DFT results

Calculations on EuPtCd2 intermetallic [#63] with r2SCAN yield a max. atomic moment of 6.75 Bohr magnetons, a spontaneous magnetization of 0.00 T, a spin polarization ratio at the Fermi energy (absolute value) of 0.0 % and an energy change from FM to the most stable non-FM ordering of -4 meV per magnetic atom.